DFT results

Compound  Space group  System  Theory  Electronic heat capacity coefficient γ [mJ/(mol K²)]
VPd2Pt  P4/mmm  -0.8% biaxial strain in the (100) plane  PBEsol+DMFT  49.56
Rh4Al  I4/m  -  PBEsol+DMFT  17.395
rhombohedral intermetallic Co2Ag2Cu3  R3m, no. 160  P = 3 GPa  PBEsol+DMFT  84.91
Ni3Si  Pm-3m  -  PBEsol+DMFT  7.132